* AuCuTa (P-6m2, #187): r2SCAN meta-GGA resistivity times mean free path, ρλ (in the basal plane) 28.73 10⁻¹⁶ Ω m², resistivity times mean free path, ρλ (along c) 7.646 10⁻¹⁶ Ω m²
* IrPtRh2 (I4/mmm, #139): r2SCAN meta-GGA resistivity times mean free path, ρλ (in the basal plane) 4.198 10⁻¹⁶ Ω m², resistivity times mean free path, ρλ (along c) 5.907 10⁻¹⁶ Ω m²
* Cu2GePSr (I4mm, #107): DFT (PBEsol) resistivity times mean free path, ρλ (in the basal plane) 16.98 10⁻¹⁶ Ω m², resistivity times mean free path, ρλ (along c) 21.28 10⁻¹⁶ Ω m², Poisson's ratio (Hill average) 0.231, longitudinal speed of sound in a polycrystal 5.201 km/s, transverse speed of sound in a polycrystal 3.078 km/s, elastic Debye temperature 395.3 K
* CSi2Ta2Y (P4/mmm, #123): DFT (PBEsol) resistivity times mean free path, ρλ (in the basal plane) 16.29 10⁻¹⁶ Ω m², resistivity times mean free path, ρλ (along c) 32.60 10⁻¹⁶ Ω m², Poisson's ratio (Hill average) 0.282, longitudinal speed of sound in a polycrystal 5.750 km/s, transverse speed of sound in a polycrystal 3.169 km/s, elastic Debye temperature 413.1 K
* CuPt3 (P4/mmm, #123), cell parameters taken from Au3Cu: r2SCAN meta-GGA resistivity times mean free path, ρλ (in the basal plane) 5.661 10⁻¹⁶ Ω m², resistivity times mean free path, ρλ (along c) 7.141 10⁻¹⁶ Ω m²
* CuLa2Pd (P4/mmm, #123): r2SCAN meta-GGA resistivity times mean free path, ρλ (in the basal plane) 10.87 10⁻¹⁶ Ω m², resistivity times mean free path, ρλ (along c) 12.73 10⁻¹⁶ Ω m²
* Ge2LaNi2Ti (P-3m1, #164): DFT (PBEsol) resistivity times mean free path, ρλ (in the basal plane) 17.70 10⁻¹⁶ Ω m², resistivity times mean free path, ρλ (along c) 14.75 10⁻¹⁶ Ω m², Poisson's ratio (Hill average) 0.279, longitudinal speed of sound in a polycrystal 5.338 km/s, transverse speed of sound in a polycrystal 2.957 km/s, elastic Debye temperature 382.3 K
* HfNbTa (I4mm, #107): r2SCAN meta-GGA resistivity times mean free path, ρλ (in the basal plane) 5.918 10⁻¹⁶ Ω m², resistivity times mean free path, ρλ (along c) 10.38 10⁻¹⁶ Ω m²